Calculated properties

orthorhombic tellurium dioxide (Fdd2, no. 43); HSE06+BSE; E_b (lowest direct exciton): 0.602 eV; excitation energy of the lowest-lying bright excitonic state: 4.586 eV; index of refraction n at a wavelength of 589 nm accounting for electron-hole attraction: 2.275 [experiment: TeO2 (phase not stated): refractive index = 2.26 (at 633 nm, circularly polarised light)]
rhombohedral SrThCl6 (R-3, no. 148); HSE06+BSE (remark: doubtful); E_b (lowest direct exciton): 1.998 eV; excitation energy of the lowest-lying bright excitonic state: 4.740 eV; index of refraction n at a wavelength of 589 nm accounting for electron-hole attraction: 1.810
NaHS (Cmme); HSE06+BSE; E_b (lowest direct exciton): 1.113 eV; excitation energy of the lowest-lying bright excitonic state: 3.374 eV; index of refraction n at a wavelength of 589 nm accounting for electron-hole attraction: 2.008
K3RbCl4 (Cmmm); HSE06+BSE; E_b (lowest direct exciton): 1.139 eV; excitation energy of the lowest-lying bright excitonic state: 5.186 eV; index of refraction n at a wavelength of 589 nm accounting for electron-hole attraction: 1.702
monoclinic BaMgB2O5 (C2, no. 5), -0.5% equibiaxial strain in (100); HSE06+BSE; E_b (lowest direct exciton): 0.898 eV; excitation energy of the lowest-lying bright excitonic state: 5.529 eV; index of refraction n at a wavelength of 589 nm accounting for electron-hole attraction: 1.748
cubic Rb2PbZnF6 (Fm-3m, no. 225); HSE06+BSE; E_b (lowest direct exciton): 1.202 eV; excitation energy of the lowest-lying bright excitonic state: 5.172 eV; index of refraction n at a wavelength of 589 nm accounting for electron-hole attraction: 1.716
orthorhombic carbon dioxide (Pbcn, no. 60), 1.5 GPa; HSE06+BSE; E_b (lowest direct exciton): 4.183 eV; index of refraction n at a wavelength of 589 nm accounting for electron-hole attraction: 1.555 [experiment: CO2 (solid, Pa-3) at ambient pressure: refractive index = 1.41 (at 589 nm)]
trigonal NaSrInF6 (P312, no. 149), 2.5 GPa; HSE06+BSE; E_b (lowest direct exciton): 2.222 eV; excitation energy of the lowest-lying bright excitonic state: 5.784 eV; index of refraction n at a wavelength of 589 nm accounting for electron-hole attraction: 1.516
triclinic RbSeO4F (P-1, no. 2); HSE06+BSE; E_b (lowest direct exciton): 4.479 eV; excitation energy of the lowest-lying bright excitonic state: 4.089 eV
rhombohedral Li7TaO6 (R3, no. 146), uniaxial strain ∥ [0001]: +2.4%; G0W0+BSE; E_b (lowest direct exciton): 1.928 eV; excitation energy of the lowest-lying bright excitonic state: 5.290 eV; index of refraction n at a wavelength of 589 nm accounting for electron-hole attraction: 1.901
monoclinic Pb2TiF8 (C2/m, no. 12), with the lattice vectors of Sn2TiF8; HSE06+BSE; E_b (lowest direct exciton): 1.065 eV; excitation energy of the lowest-lying bright excitonic state: 3.234 eV; index of refraction n at a wavelength of 589 nm accounting for electron-hole attraction: 1.895
trigonal CsZnSbCl6 (P312, no. 149); HSE06+BSE; E_b (lowest direct exciton): 0.969 eV; excitation energy of the lowest-lying bright excitonic state: 3.348 eV; index of refraction n at a wavelength of 589 nm accounting for electron-hole attraction: 2.075
trigonal RaGaO6I (P312, no. 149); HSE06+BSE; E_b (lowest direct exciton): 1.344 eV; index of refraction n at a wavelength of 589 nm accounting for electron-hole attraction: 1.868
NaAgF6 (R-3), +1% uniaxial strain along [1-100]; G0W0+BSE; E_b (lowest direct exciton): 3.804 eV
Li2O (Fm-3m); HSE06+BSE (remark: doubtful: a label or description may not fit the structure that was computed); E_b (lowest direct exciton): 0.846 eV
monoclinic cobalt metaborate (C2/c, no. 15); HSE06+BSE (remark: not the ground state; doubtful: a single step from semilocal orbitals may not be sound here); E_b (lowest direct exciton): 1.275 eV; excitation energy of the lowest-lying bright excitonic state: 2.811 eV; index of refraction n at a wavelength of 589 nm accounting for electron-hole attraction: 2.313
trigonal AlAsSiS (P3m1, no. 156), freestanding sheet, layer count 1; G0W0+BSE; E_b (lowest direct exciton): 0.615 eV
monoclinic BaHfAs2O8 (C2/m, no. 12); HSE06+BSE; E_b (lowest direct exciton): 1.203 eV; excitation energy of the lowest-lying bright excitonic state: 4.959 eV; index of refraction n at a wavelength of 589 nm accounting for electron-hole attraction: 1.850
RbLaIn2Br6 (R3); G0W0+BSE (remark: doubtful); E_b (lowest direct exciton): 0.975 eV; index of refraction n at a wavelength of 589 nm accounting for electron-hole attraction: 1.927
ScNbO4 (P21/c); HSE06+BSE; E_b (lowest direct exciton): 0.438 eV; index of refraction n at a wavelength of 589 nm accounting for electron-hole attraction: 2.381
monoclinic LuAlCl6 (C2, no. 5); HSE06+BSE (remark: doubtful); E_b (lowest direct exciton): 1.467 eV; excitation energy of the lowest-lying bright excitonic state: 4.896 eV; index of refraction n at a wavelength of 589 nm accounting for electron-hole attraction: 1.894
trigonal NaInHfF6 (P312, no. 149), +3% equibiaxial strain in (10-10); HSE06+BSE; E_b (lowest direct exciton): 1.344 eV; excitation energy of the lowest-lying bright excitonic state: 4.340 eV; index of refraction n at a wavelength of 589 nm accounting for electron-hole attraction: 1.739
InPF6 (R-3); HSE06+BSE; E_b (lowest direct exciton): 1.209 eV; excitation energy of the lowest-lying bright excitonic state: 4.829 eV; index of refraction n at a wavelength of 589 nm accounting for electron-hole attraction: 1.713
orthorhombic Cs2P2SO5 (Imm2, no. 44); HSE06+BSE; E_b (lowest direct exciton): 2.457 eV; index of refraction n at a wavelength of 589 nm accounting for electron-hole attraction: 1.688
double perovskite Sr2AlTaO6 (Fm-3m), -1% uniaxial strain along [110]; HSE06+BSE; E_b (lowest direct exciton): 0.683 eV; reflectance at 589 nm: 13.85 %; index of refraction at 589 nm: 2.186
rhombohedral CaMgS2O8 (R-3, no. 148); G0W0+BSE; E_b (lowest direct exciton): 1.397 eV; excitation energy of the lowest-lying bright excitonic state: 8.406 eV; index of refraction n at a wavelength of 589 nm accounting for electron-hole attraction: 1.669
orthorhombic C2H2N2O (Pnma, no. 62), 1 GPa; G0W0+BSE; E_b (lowest direct exciton): 3.179 eV; excitation energy of the lowest-lying bright excitonic state: 6.257 eV; index of refraction n at a wavelength of 589 nm accounting for electron-hole attraction: 1.605
NaNCO (R3m); HSE06+BSE; E_b (lowest direct exciton): 2.233 eV; excitation energy of the lowest-lying bright excitonic state: 4.052 eV; index of refraction n at a wavelength of 589 nm accounting for electron-hole attraction: 1.606 [experiment: refractive index = 1.389 (F5_1 type, at 589 nm, in the basal plane)]
HfTi2GeO8 (Cmmm), on the lattice of HfSn2GeO8; HSE06+BSE; E_b (lowest direct exciton): 0.480 eV; index of refraction n at a wavelength of 589 nm accounting for electron-hole attraction: 2.420
fcc argon (Fm-3m, no. 225); HSE06+BSE; E_b (lowest direct exciton): 2.516 eV; excitation energy of the lowest-lying bright excitonic state: 7.663 eV; index of refraction n at a wavelength of 589 nm accounting for electron-hole attraction: 1.390 [experiment: exciton binding energy = 2.36 eV (fcc, Wannier series Rydberg, fitted for n >= 2), refractive index = 1.29 (solid, at 488 nm, 60 K)]
RbLiSnCl6 (P312); HSE06+BSE; E_b (lowest direct exciton): 1.953 eV; excitation energy of the lowest-lying bright excitonic state: 2.938 eV
monoclinic silicon tetrafluoride (C2/c, no. 15); G0W0+BSE; E_b (lowest direct exciton): 3.116 eV; excitation energy of the lowest-lying bright excitonic state: 11.05 eV; index of refraction n at a wavelength of 589 nm accounting for electron-hole attraction: 1.316